Computed values

| Compound | Symmetry | Theory | Result |
|---|---|---|---|
| C11H10Cl2N4OZn | Fdd2 | r2SCAN+rVV10 | magnitude of the O quadrupole coupling constant 8.20 MHz; highest NQR transition frequency for O 2.35 MHz; zz component of the Cl electric-field-gradient tensor in its principal axis system 9.99 ×10²¹ V/m²; EFG asymmetry parameter η at the Cl site 0.24; magnitude of the Cl quadrupole coupling constant 19.7 MHz; highest NQR transition frequency for Cl 9.96 MHz |
| thorium nitride iodide (ThNI) | #129 | r2SCAN+rVV10 | magnitude of the N quadrupole coupling constant 0.353 MHz; highest NQR transition frequency for N 0.265 MHz; zz component of the I electric-field-gradient tensor in its principal axis system -4.91 ×10²¹ V/m²; EFG asymmetry parameter η at the I site 0.00; magnitude of the I quadrupole coupling constant 81.6 MHz; highest NQR transition frequency for I 24.5 MHz |
| La2Rh4Sb3As | #115 | r²SCAN | magnitude of the As quadrupole coupling constant 65.8 MHz; highest NQR transition frequency for As 32.9 MHz |
| Cs2NaAu3(CN)6 | #194 | r²SCAN | magnitude of the N quadrupole coupling constant 3.89 MHz; highest NQR transition frequency for N 3.05 MHz |
| C3H4KN7O | #4 | r2SCAN+rVV10 | magnitude of the O quadrupole coupling constant 8.17 MHz; highest NQR transition frequency for O 2.20 MHz |
| Ti2Pd3In2 | #166 | r²SCAN | magnitude of the In quadrupole coupling constant 102 MHz; highest NQR transition frequency for In 17.0 MHz |
| ScZrZn4 | #71 | r²SCAN | magnitude of the Zr quadrupole coupling constant 24.3 MHz; highest NQR transition frequency for Zr 7.22 MHz; zz component of the Zn electric-field-gradient tensor in its principal axis system 6.49 ×10²¹ V/m²; EFG asymmetry parameter η at the Zn site 0.00; magnitude of the Zn quadrupole coupling constant 19.2 MHz; highest NQR transition frequency for Zn 5.75 MHz |
| MnVAsO6 | P-31c | r2SCAN+U | magnitude of the V quadrupole coupling constant 3.31 MHz; highest NQR transition frequency for V 0.709 MHz; zz component of the As electric-field-gradient tensor in its principal axis system 0.119 ×10²¹ V/m²; EFG asymmetry parameter η at the As site 0.00; magnitude of the As quadrupole coupling constant 0.898 MHz; highest NQR transition frequency for As 0.449 MHz |
| Mg2Ni3Ga2 | R-3m | r²SCAN | magnitude of the Ga quadrupole coupling constant 33.2 MHz; highest NQR transition frequency for Ga 16.6 MHz |
| HfNi6Al | P4/mmm | r²SCAN | magnitude of the Al quadrupole coupling constant 0.563 MHz; highest NQR transition frequency for Al 0.169 MHz |
| CsPdI2Br6 | #5 | r2SCAN+rVV10 | magnitude of the I quadrupole coupling constant 2713 MHz; highest NQR transition frequency for I 814 MHz |
| copper indium sulfide (CuInS2) | #33 | r²SCAN | magnitude of the In quadrupole coupling constant 13.3 MHz; highest NQR transition frequency for In 2.14 MHz |
| MgPd6Ga | #65 | r²SCAN | magnitude of the Ga quadrupole coupling constant 21.0 MHz; highest NQR transition frequency for Ga 10.6 MHz |
| K2NaInBr4 | #10 | r2SCAN+rVV10 | magnitude of the In quadrupole coupling constant 20.0 MHz; highest NQR transition frequency for In 3.29 MHz |
| RbEuZrF7 | Cmcm | r²SCAN | magnitude of the Eu quadrupole coupling constant 236 MHz; highest NQR transition frequency for Eu 64.8 MHz; zz component of the Zr electric-field-gradient tensor in its principal axis system -2.38 ×10²¹ V/m²; EFG asymmetry parameter η at the Zr site 0.11; magnitude of the Zr quadrupole coupling constant 10.1 MHz; highest NQR transition frequency for Zr 3.03 MHz |
| RbLuF4 | #63 | r²SCAN | magnitude of the Lu quadrupole coupling constant 1608 MHz; highest NQR transition frequency for Lu 344 MHz |
| AcAg2BSe4 | #23 | r²SCAN | magnitude of the B quadrupole coupling constant 0.223 MHz; highest NQR transition frequency for B 0.115 MHz; zz component of the Se electric-field-gradient tensor in its principal axis system 19.3 ×10²¹ V/m²; EFG asymmetry parameter η at the Se site 0.70 |
| CoTiI6 | #12 | r2SCAN+U+rVV10 | magnitude of the Ti quadrupole coupling constant 2.54 MHz; highest NQR transition frequency for Ti 0.487 MHz |
| Ba2ZnBiAs | #36 | r2SCAN+rVV10 | magnitude of the Bi quadrupole coupling constant 622 MHz; highest NQR transition frequency for Bi 101 MHz; zz component of the As electric-field-gradient tensor in its principal axis system -14.1 ×10²¹ V/m²; EFG asymmetry parameter η at the As site 0.94; magnitude of the As quadrupole coupling constant 106 MHz; highest NQR transition frequency for As 60.1 MHz |
| C13H11N3OS | P-1 | r2SCAN+rVV10 | magnitude of the S quadrupole coupling constant 36.9 MHz; highest NQR transition frequency for S 19.0 MHz |
| MgIn | #12 | r²SCAN | magnitude of the In quadrupole coupling constant 177 MHz; highest NQR transition frequency for In 29.4 MHz |
| SrMg2P2 | #164 | r²SCAN | magnitude of the Mg quadrupole coupling constant 1.10 MHz; highest NQR transition frequency for Mg 0.330 MHz; zz component of the P electric-field-gradient tensor in its principal axis system 0.11 ×10²¹ V/m²; EFG asymmetry parameter η at the P site 0.00 |
| Nb4GaSi | P4/mcc | r²SCAN | magnitude of the Ga quadrupole coupling constant 26.9 MHz; highest NQR transition frequency for Ga 13.5 MHz; zz component of the Si electric-field-gradient tensor in its principal axis system 4.44 ×10²¹ V/m²; EFG asymmetry parameter η at the Si site 0.00 |
| MnTi(PO4)2 | P21/m | r2SCAN+U | magnitude of the Ti quadrupole coupling constant 33.9 MHz; highest NQR transition frequency for Ti 6.88 MHz |
| Rb2Sc(IO3)6 | R-3 | r²SCAN | magnitude of the Sc quadrupole coupling constant 1.57 MHz; highest NQR transition frequency for Sc 0.337 MHz; zz component of the I electric-field-gradient tensor in its principal axis system -52.3 ×10²¹ V/m²; EFG asymmetry parameter η at the I site 0.23; magnitude of the I quadrupole coupling constant 871 MHz; highest NQR transition frequency for I 258 MHz |
| ScMgCu4Zn2 | #123 | r²SCAN | magnitude of the Mg quadrupole coupling constant 1.83 MHz; highest NQR transition frequency for Mg 0.548 MHz; zz component of the Cu electric-field-gradient tensor in its principal axis system -0.34 ×10²¹ V/m²; EFG asymmetry parameter η at the Cu site 0.11; magnitude of the Cu quadrupole coupling constant 1.80 MHz; highest NQR transition frequency for Cu 0.903 MHz |
| K2SrMnCl6 | #14 | r2SCAN+U+rVV10 | magnitude of the Sr quadrupole coupling constant 4.25 MHz; highest NQR transition frequency for Sr 0.671 MHz; zz component of the Mn electric-field-gradient tensor in its principal axis system 0.60 ×10²¹ V/m²; EFG asymmetry parameter η at the Mn site 0.31; magnitude of the Mn quadrupole coupling constant 4.75 MHz; highest NQR transition frequency for Mn 1.40 MHz |
| Cs6CaCl8 | #148 | r2SCAN+rVV10 | magnitude of the Ca quadrupole coupling constant 0.286 MHz; highest NQR transition frequency for Ca 0.061 MHz |
| TiPtCu | #63 | r²SCAN | magnitude of the Cu quadrupole coupling constant 5.73 MHz; highest NQR transition frequency for Cu 2.99 MHz |
| RbMg(CO3)2 | #15 | r²SCAN | magnitude of the Mg quadrupole coupling constant 5.37 MHz; highest NQR transition frequency for Mg 1.60 MHz; zz component of the C electric-field-gradient tensor in its principal axis system 2.91 ×10²¹ V/m²; EFG asymmetry parameter η at the C site 0.07 |
| BaRhSbO6 | #149 | r²SCAN | magnitude of the O quadrupole coupling constant 4.79 MHz; highest NQR transition frequency for O 1.30 MHz |
| Ti2IrPdCu2In2 | #115 | r²SCAN | magnitude of the Pd quadrupole coupling constant 5.17 MHz; highest NQR transition frequency for Pd 1.55 MHz; zz component of the In electric-field-gradient tensor in its principal axis system -1.76 ×10²¹ V/m²; EFG asymmetry parameter η at the In site 0.82; magnitude of the In quadrupole coupling constant 32.9 MHz; highest NQR transition frequency for In 5.17 MHz |